DFT results

Crystal  Symmetry  Theory  Remark  Result  observed
SnGaSe2  P3m1  rev-vdW-DF2  -  density 5.19 g/cm³; states at Fermi level 0.031 per eV per atom  -
RhAsS  P2_13  r2SCAN+rVV10  -  density 7.18 g/cm³; energy above competing phases 7 meV/atom; cohesive energy 4.75 eV/atom  RhAsS (pyrite-type derivative): density = 7.22 g/cm³ (298 K, X-ray density)
Mg3Ni2Fe3GaO11  R3m  r2SCAN+U  -  density 4.66 g/cm³; energy above competing phases 110 meV/atom  -
OsErHoB6  Pbam  r2SCAN+rVV10  -  density 10.38 g/cm³; states at Fermi level 0.067 per eV per atom  -
Cu47NiGe6  Pm  PBEsol  -  density 9.12 g/cm³; energy above competing phases 25 meV/atom; states at Fermi level 0.30 per eV per atom  -
NbBiSe4  P2/c  r2SCAN+rVV10  -  density 6.30 g/cm³; energy above competing phases 165 meV/atom; cohesive energy 3.89 eV/atom  -
Ga3AlP2Sb2  R3m  r2SCAN  -  density 4.576 g/cm³; mean distance to the nearest neighbour 2.459 Å; lattice constant a 4.110 Å; lattice constant c 40.31 Å; mean distance from the P site to its 4 nearest neighbours 2.447 Å  -
Fe2Zn3Ba4Ge3O16  P2_1  r2SCAN  -  density 5.14 g/cm³; energy above competing phases 13 meV/atom; cohesive energy 5.06 eV/atom  -
amorphous tin indium gallium aluminum oxide (In/(Sn+In+Ga+Al) = 0.21, Ga/(Sn+In+Ga+Al) = 0.18, Al/(Sn+In+Ga+Al) = 0.17)  -  r2SCAN+rVV10  a learned potential made the glass  density 5.92 g/cm³  -
CuNb4Te8  F-43m  r2SCAN  -  density 6.985 g/cm³; mean distance to the nearest neighbour 2.666 Å; lattice constant a 11.15 Å; mean distance from the Nb site to its 6 nearest neighbours 2.849 Å  -
UPdAs2  P4/nmm  PBEsol  -  density 11.31 g/cm³; mean distance to the nearest neighbour 2.742 Å; lattice constant a 3.944 Å; lattice constant c 9.326 Å; mean distance from the As site to its first shell of neighbours 2.799 Å  -
amorphous As16Te58Se26  -  r2SCAN+rVV10  a learned potential made the glass  density 5.28 g/cm³  -
Pd5CoLa3Sr3As6  P31m  r2SCAN  -  density 6.93 g/cm³; energy above competing phases 29 meV/atom; cohesive energy 4.51 eV/atom; states at Fermi level 0.26 per eV per atom  -
Al6Ga2Mn  P-62c  r2SCAN  -  density 4.320 g/cm³; mean distance to the nearest neighbour 2.559 Å; lattice constant a 7.091 Å; lattice constant c 6.291 Å  -
Ga3Pt4Cs  P4/mmm  r2SCAN+rVV10  -  density 10.95 g/cm³; energy above competing phases 88 meV/atom; cohesive energy 4.77 eV/atom; states at Fermi level 0.21 per eV per atom  -
SrSc2O2  P4/nmm  r2SCAN  -  density 3.42 g/cm³; energy above competing phases 69 meV/atom; cohesive energy 5.61 eV/atom; states at Fermi level 0.43 per eV per atom  -
TcWTaC2N  Amm2  r2SCAN  -  density 13.41 g/cm³; energy above competing phases 89 meV/atom; cohesive energy 7.48 eV/atom; states at Fermi level 0.28 per eV per atom  -
ZnMnCl2  C2/m  PBEsol  -  density 3.276 g/cm³; mean distance to the nearest neighbour 2.741 Å; lattice constant a 6.070 Å; lattice constant b 3.531 Å; β of the conventional cell 102.6 °; mean distance from the Zn site to its 12 nearest neighbours 3.608 Å  -
ZrSc3Ge3  R3c  r2SCAN  -  density 5.27 g/cm³; energy above competing phases 43 meV/atom; cohesive energy 5.08 eV/atom; states at Fermi level 0.70 per eV per atom  -
YTlCl6  P2_1/c  r2SCAN+rVV10  -  density 3.97 g/cm³; energy above competing phases 35 meV/atom; cohesive energy 3.60 eV/atom  -
MnK4Cl6  R-3c  r2SCAN+U+rVV10  -  density 2.35 g/cm³; energy above competing phases -8 meV/atom  density = 2.31 g/cm³ (chloromanganokalite)
Ir6Ti2B  Fm-3m  r2SCAN  -  density 17.00 g/cm³; energy above competing phases 5 meV/atom; cohesive energy 7.21 eV/atom; states at Fermi level 0.33 per eV per atom  -
a-As-Se-Sb (39 at.% Se and 18 at.% Sb, balance As)  -  r2SCAN+rVV10  a learned potential made the glass  density 4.94 g/cm³  -
AlKTe2  I4/mcm  r2SCAN  -  density 4.071 g/cm³; mean distance to the nearest neighbour 2.859 Å; lattice constant a 8.673 Å; lattice constant c 6.968 Å; shortest distance from Al to another atom 2.651 Å  -